First-principles data

We ran r²SCAN, for the best-conducting or the mean polarisation on Li7Zn5Ge3 in P3m1 (remark: above a zero of ε1 at 0.83 eV that is too damped to count) and found that its ħω_p of the lowest plasmon (most conductive polarisation or polarisation average) is 13.62 eV.
We ran HSE06 on BiTbTe3 in R3m (remark: 4f levels left out) and found that its calculated band-gap energy is 1.43 eV.